Computed values

With r²SCAN+rVV10, we obtain for monoclinic K$_{4}$AgPu$_{3}$S$_{8}$ [C2/m] an E_above_hull of 33 meV atom⁻¹, an atomization energy per atom of 4.30 eV atom⁻¹, an electronic density of states at the Fermi level N(E$_{F}$) of 0.49 per eV per atom, a γ$_{bare}$ of 18.6 mJ/(mol K²), a theoretical density of 5.06 g cm⁻³ and a ΔE$_{f}$ with SOC of -1.644 eV atom⁻¹.
With r2SCAN, we obtain for La3Cu2Al4 [C2/m] an E_above_hull of 78 meV atom⁻¹, an atomization energy per atom of 4.14 eV atom⁻¹, an electronic density of states at the Fermi level N(E$_{F}$) of 0.64 per eV per atom, a γ$_{bare}$ of 13.59 mJ/(mol K²) and a theoretical density of 5.20 g cm⁻³.